DFT results

compound, space group, theory, result
KBH4, P42/nmc, r2SCAN, average self-force constant of K 32 N/m; average self-force constant of B 488 N/m; average self-force constant of H 138 N/m
potassium tetracyanothallate(III), No. 88, r2SCAN, average self-force constant of K 18 N/m; average self-force constant of Tl 185 N/m; average self-force constant of C 710 N/m; average self-force constant of N 630 N/m
Sr3As2, P-3m1, r²SCAN+rVV10, average self-force constant of Sr 67 N/m; average self-force constant of As 76 N/m
MgHfRh₂, No. 225, r2SCAN, average self-force constant of Mg 122 N/m; average self-force constant of Hf 186 N/m; average self-force constant of Rh 156 N/m